According to r2SCAN with HSE06 band edges, the Fe$_\text{Zn}$ defect in Ag$_2$ZnSiS$_4$ (Pc) has a ZPL of the conduction-band-to-defect transition (initial charge state +1) of 2.11 eV, a Franck–Condon shift for electron capture at charge +1 of 0.17 eV, a mean energy of the phonons coupled to electron capture by a center of charge +1 of 50 meV, a lower limit on the Huang–Rhys factor for electron capture by a center of charge +1 of 3.5, a classical energy barrier to non-radiative electron capture by the defect in charge state +1 of 5.36 eV and an E$_{em}$ (radiative e⁻ capture, initial charge +1) of 1.94 eV. At the r2SCAN + spin-orbit coupling level, VCoNiIr (Pmmm) shows a m$_{orb}$(Ni) for M ∥ c of 0.004 μ_B. At the r2SCAN+rVV10 with HSE06 band edges level, orthorhombic Ca$_2$GeO$_4$(010) deposited on HfO$_2$(011) (Pbca) shows a hole barrier from Ca$_2$GeO$_4$ into HfO$_2$ of 0.12 eV and an electron barrier from HfO$_2$ into Ca$_2$GeO$_4$ of -0.44 eV. According to HSE06, C$_8$H$_7$O$_9$Tb (P-1) (remark: 4f levels left out) has a calculated E$_g$ (direct) of 6.14 eV. According to HSE06, K$_2$CdBrCl$_3$ (Cm) has an E$_f$ of -1.7 eV per atom. At the r2SCAN+U level, LiTlNpF6 (P-31c) shows an EFG V$_{zz}$ (Li) of -0.073 ×10²¹ V/m², an EFG asymmetry (Li) of 0.00, a magnitude of C$_Q$(Li) of 0.070 MHz, a maximum lithium nuclear quadrupole resonance (NQR) frequency of 0.035 MHz, an EFG V$_{zz}$ (Tl) of -5.05 ×10²¹ V/m² and an EFG asymmetry (Tl) of 0.00. According to r2SCAN, Nb4Mo3Rh (Pmmm) has a Drude plasma frequency of 4.95 eV, an rms Fermi velocity ⟨v_F²⟩^(1/2) of 4.85 ×10⁵ m/s, a ρ$_0$ × λ of 11.0 ×10⁻¹⁶ Ω m², a lowest free-carrier plasma energy of 4.34 eV, an ω$_p$,max of 5.26 eV and a ρλ along the most favorable axis of 9.94 ×10⁻¹⁶ Ω m². According to r2SCAN, CdZn$_3$Se$_4$ (Amm2) has a ⟨ε$_{static}$⟩ of 9.6, an average polar phonon energy of 29 meV and a ⟨ħω_ph⟩ of 18 meV. At the r2SCAN level, BaNi$_6$P$_2$ (P4/mmm) shows a mean Bader charge on barium atoms of 1.32 e, a mean Bader charge on nickel atoms of 0.03 e and a mean Bader charge on phosphorus atoms of -0.75 e. According to r2SCAN, ScZr$_4$S$_8$ (R-3m) has a nearest-neighbour Zr–S distance of 2.55 angstrom and a nearest-neighbour Sc–S distance of 2.58 angstrom. According to PBEsol, YFe$_4$As$_2$(100) surface (P4$_2$/mnm) (3.6 Å thin film) has a net magnetization of 1.1 μB per atom. According to r2SCAN+rVV10, TlSbP2Se6 (P21) has a conduction-band effective mass of 1.10 m0. According to r2SCAN, Ni4IrZn5 (P4/mmm) has an E$_f$ of -0.2 eV per atom. At the r2SCAN with HSE06 band edges level, the O$_\text{i}$ defect in Ba$_2$Hf$_3$O$_8$ (C2/m) (remark: further charges may be stable) shows an acceptor ionization energy (0/1−) of 2.41 eV, a (0/1−) defect level below the bottom of the conduction band of 3.29 eV, a (1−/2−) defect level above the top of the valence band of 3.10 eV and a (1−/2−) defect level below the bottom of the conduction band of 2.60 eV. At the r2SCAN level, LaCu$_2$P$_2$ (P-3m1) shows an electronic DOS at the Fermi energy of 0.58 per eV per atom. At the r2SCAN level, Mg$_3$Cu$_7$Zn$_2$ (R-3m) shows an average QTAIM atomic volume of Mg of 6.4 Å³, an average QTAIM atomic volume of Cu of 16.9 Å³ and an average QTAIM atomic volume of Zn of 16.0 Å³. At the r2SCAN level, Ru$_2$RhAl$_3$ (Cmmm) shows a L* value of 65, an a* of 2, a colour coordinate b* of -6 and a chroma in the CIE L*a*b* colour space of 7. According to r2SCAN shifted to the HSE06 gap, RbSr$_2$OsO$_5$ (Immm) has a n$_a$(589 nm) of 2.74, a refractive index n along [010] at λ = 589 nm of 2.10 and a refractive index for 589 nm light polarised parallel to the c-axis of 2.17. According to PBEsol, MgCdZn$_3$S$_5$ (R3m) (-2% [1-100] uniaxial strain) has a lowest optical-branch frequency at the BZ center (negative for an imaginary mode) of 34.45 cm-1, a direction-averaged optical dielectric constant of 5.726 and a static refractive index n(0) averaged over directions of 2.393. According to r2SCAN+U, MoSi$_2$O$_6$ (C2/c) has a calculated E$_g$ (direct) of 1.47 eV and a calculated SOC-corrected band gap of 1.45 eV. At the r2SCAN+U level, La$_2$AlVO$_6$ (P2$_1$/c) shows an electron effective mass along b of 1.4 m0 and an electron effective mass along a of 2.3 m0. According to r2SCAN+D3(BJ), ZrSnS$_2$Se$_2$ (Cm) has an atomic volume of 25 Å3/atom. At the r2SCAN+rVV10 level, CsPbBrCl$_2$ (P4/mbm) shows a compression modulus of 24 GPa. At the HSE06+BSE level, potassium cyanamide (C2/m) shows a binding energy of the lowest Q = 0 exciton of 1.118 eV and a BSE refractive index at 589 nm of 1.827. According to r2SCAN + spin-orbit coupling, SrCrSn$_2$F$_8$ (Pmmm) has a local orbital moment on Cr for spin quantisation along the a axis of -0.039 μ_B. According to r2SCAN, LiBi(BO$_3$)$_2$ (R-3) has an EFG V$_{zz}$ (Li) of -0.059 ×10²¹ V/m², an EFG asymmetry (Li) of 0.00, a magnitude of C$_Q$(Li) of 0.057 MHz, a maximum lithium nuclear quadrupole resonance (NQR) frequency of 0.029 MHz, an EFG V$_{zz}$ (Bi) of -2.16 ×10²¹ V/m² and an EFG asymmetry (Bi) of 0.00. At the r2SCAN with HSE06 band edges level, the Mg$_\text{Ga}$ defect in La$_3$GaO$_6$ (Cmc2$_1$) (in the growth environment that most promotes this defect) shows a defect formation energy at mid-gap of -0.15 eV. According to r2SCAN + spin-orbit coupling, Ca$_3$AlAs$_3$ (Cmce) has a valence-band spin splitting of 0.00 meV, a linear spin-splitting coefficient for holes of 0.00 eV Å, a spin splitting of the conduction band of 0.00 meV and a CB spin-splitting coefficient α of 0.00 eV Å. At the r2SCAN+rVV10 level, ZnBe$_2$Se$_3$ (R3m) shows a net magnetization of 0.0 μB per atom. According to HSE06, tetragonal WO3 (P4/ncc) has a calculated VBM–CBM gap of 2.0 eV. Experiment gives WO3 (phase not stated) a band gap of 2.7 eV (indirect, approximate). According to r2SCAN+U, FeVF$_6$ (R-3) (absolute temperature 300 K) has a lattice thermal conductivity along the a axis within a single 100 nm grain of 5.3 W/mK, a lattice thermal conductivity along the b axis within a single 100 nm grain of 5.3 W/mK and a lattice contribution to the thermal conductivity along c within one grain of size 100 nm of 7.2 W/mK. At the HSE06 level, LaCu$_3$P$_2$ (P-3m1) shows a N(E) within ~0.2 eV of E$_F$ of 0.036 states/eV per atom.